{"formula": "cadmium metagermanate ilmenite", "sg": "R-3", "xc": "Boltzmann equation in the hybrid HSE06", "share of the lattice thermal conductivity that is tunnelling between modes at 300 K by the Boltzmann equation in HSE06 [%]": 3.98, "ratio of the best direction's lattice thermal conductivity to the worst's at 300 K by the Boltzmann equation in HSE06": 1.41, "lattice thermal conductivity in its worst direction at 300 K by the Boltzmann equation in HSE06 [W/(m K)]": 6.45, "mean width of the phonons, as a share of their frequency, at 300 K by the Boltzmann equation in HSE06 [%]": 1.83, "mean lattice thermal conductivity in HSE06 at 300 K [W/(m K)]": 8.19}